First-principles data

SrCaMgAs2 (space group Cmc21) by r2SCAN and r2SCAN+rVV10 (remark: signs depend on the cell's orientation) => Pockels coefficient (r23) -2.29 pm/V, Pockels coefficient (r42) -1.28 pm/V, Pockels coefficient (r33) 1.20 pm/V, Pockels coefficient (r51) 0.69 pm/V, Pockels coefficient (r13) -0.54 pm/V
Ag₂InAlSe₄ (space group I4̄) by r2SCAN and r2SCAN+rVV10 (remark: signs depend on the cell's orientation) => Pockels coefficient (r41) -3.64 pm/V, Pockels coefficient (r63) -3.31 pm/V, Pockels coefficient (r51) 1.58 pm/V, Pockels coefficient (r13) 1.48 pm/V
Sr4Zn3F14 (space group P-62m) by DFT-r2SCAN (remark: signs depend on the cell's orientation) => Pockels coefficient (r11) -0.41 pm/V
Sr2Zn2O2TeSe (space group P3m1) by DFT-r2SCAN (remark: signs depend on the cell's orientation) => Pockels coefficient (r33) -2.74 pm/V, Pockels coefficient (r51) -0.99 pm/V, Pockels coefficient (r13) -0.65 pm/V, Pockels coefficient (r22) -0.04 pm/V
Au₂In₂Se₃S (space group C2) by r2SCAN and r2SCAN+rVV10 (remark: signs depend on the cell's orientation) => Pockels coefficient (r61) -5.78 pm/V, Pockels coefficient (r41) 4.95 pm/V, Pockels coefficient (r12) -3.78 pm/V, Pockels coefficient (r63) 2.96 pm/V, Pockels coefficient (r52) 2.32 pm/V, Pockels coefficient (r43) 1.52 pm/V
BaSi₇P₁₀ (space group P1) by DFT-r2SCAN (remark: signs depend on the cell's orientation) => Pockels coefficient (r33) 1.70 pm/V, Pockels coefficient (r23) -1.62 pm/V, Pockels coefficient (r42) -1.62 pm/V, Pockels coefficient (r21) -1.19 pm/V, Pockels coefficient (r63) 0.99 pm/V, Pockels coefficient (r52) 0.87 pm/V
Mg2CdZn2Se5 (space group Imm2) by r2SCAN and r2SCAN+rVV10 (remark: signs depend on the cell's orientation) => Pockels coefficient (r13) 2.19 pm/V, Pockels coefficient (r51) 2.13 pm/V, Pockels coefficient (r23) -1.73 pm/V, Pockels coefficient (r42) -1.73 pm/V, Pockels coefficient (r33) 0.11 pm/V
Ag2SiTe3 (space group Cc) by r2SCAN and r2SCAN+rVV10 (remark: signs depend on the cell's orientation) => Pockels coefficient (r51) -6.06 pm/V, Pockels coefficient (r33) 1.10 pm/V, Pockels coefficient (r31) -0.92 pm/V, Pockels coefficient (r53) 0.71 pm/V
Cd3BeTe4 (space group P-43m) by r2SCAN and r2SCAN+rVV10 (remark: signs depend on the cell's orientation) => Pockels coefficient (r41) -3.91 pm/V
Zn₃Al₂S₆ (space group R3) by DFT-r2SCAN (remark: signs depend on the cell's orientation) => Pockels coefficient (r33) -1.00 pm/V, Pockels coefficient (r51) 0.84 pm/V, Pockels coefficient (r13) 0.68 pm/V, Pockels coefficient (r11) 0.54 pm/V, Pockels coefficient (r41) 0.11 pm/V, Pockels coefficient (r22) -0.03 pm/V
HgZnS₂ (space group Cm) by DFT-r2SCAN (remark: signs depend on the cell's orientation) => Pockels coefficient (r42) 8.88 pm/V, Pockels coefficient (r11) -7.98 pm/V, Pockels coefficient (r23) 4.62 pm/V, Pockels coefficient (r62) 4.46 pm/V, Pockels coefficient (r31) 4.31 pm/V, Pockels coefficient (r21) 3.41 pm/V